Computed values

According to r2SCAN, Ti2NbAlC (P4/mmm, #123) has a DOS at E_F of 0.27 per eV per atom.
At the r2SCAN level, Ca5(O2)(PO4)3 (P63/m, #176) shows a cell volume per atom of 12.1 Å^3/atom.
At the r2SCAN+U+rVV10 level, Tl2AgCrI6 (R3) shows a cell volume per atom of 35.8 Å^3/atom.
At the LDA level, α-CO (P213) (at 1 GPa) shows a lowest Γ-point phonon frequency excluding acoustic modes (imaginary reported as negative) of -44.61 cm⁻¹.
At the r2SCAN level, Ni13Rh2 (P-1, #2) shows a resistivity–mean free path product along the worst axis of 8.77 ×10⁻¹⁶ Ω m² and a spin polarization of the current of 43 %.
According to r2SCAN+U, NpPO4 (P21/c, #14) has a J_s of 0.31 T.
In experiments on Ir3Si (I4/mcm), the density is 18.52 g/cm³ (SeTl type). At the r2SCAN level, Ir3Si (I4/mcm) shows a Young modulus of 326 GPa, a Poisson ratio of 0.33, a mass per unit volume of 18.3 g/cc, a B of 320 GPa and a B/G ratio of 2.62.
At the r2SCAN level, W2MoAl (Ama2) shows an unscreened intraband plasma energy of 4.46 eV, a minimum principal-axis bare plasma energy ħω_p,min of 4.27 eV, a lowest volume plasmon energy E_p of 22.13 eV, a solar absorptance at zero transmittance of 40 %, a T_vis of a 10 nm film of 14 % and a hyperbolic spectral bandwidth Δ(ħω) of 0.00 eV.
At the r2SCAN+rVV10 level, a-Al0.61Te0.39O1.7 (remark: a learned potential made the glass) shows a mass density ρ_m of 4.423 g/cc, a Young modulus of 95.111 GPa, an average coordination number of the cations of 4.389, a mean bond length of 1.861 angstrom and a formation energy of -2.299 eV/atom.
According to Boltzmann equation in r2SCAN, CsLa(SeO3)I2 (P21/m) (temperature: 300) has an average relative linewidth ⟨Γ/ω⟩ at 300 K from the r2SCAN phonon Boltzmann equation of 9.40 %.
At the r2SCAN+rVV10 with HSE06 band edges level, W(110) bonded to BeO(11−20) (wurtzite structure) shows an n-type barrier height of 5.01 eV.
At the r2SCAN level, BaCu3Zn2 (Cmcm, #63) shows a barium electric field gradient (V_zz) of -8.92 ×10²¹ V/m², an EFG asymmetry parameter η at the Ba site of 0.57, a Ba quadrupolar coupling constant C_Q (absolute value) of 50.9 MHz, a max. NQR freq. (Ba) of 26.8 MHz, a zinc electric field gradient (V_zz) of 2.23 ×10²¹ V/m² and an EFG asymmetry parameter η at the Zn site of 0.72.
According to r2SCAN, Ag14InSb (Amm2, #38) has an enthalpy of formation of 0.03 eV/atom.
At the r2SCAN+rVV10 level, Sr2ZnAs2 (P-6m2) shows an interband ε_2 at 0.5 eV of 10, an interband ε_2 at 0.75 eV of 6.8, an interband ε_2 at 1 eV of 3.2, an interband ε_2 at 1.25 eV of 5.2, an interband ε_2 at 1.5 eV of 5.3 and an interband ε_2 at 2 eV of 6.8.
At the r2SCAN level, the neutral point defect V_O in BaMo3O10 (P21/c, #14) (4e (0.11, 0.15, 0.66), O-rich environment) shows a formation energy E_f of 3.00 eV.
According to PBEsol, BaCaHg2Bi4 (Imma, #74) has an enthalpy of formation of -0.49 eV/atom.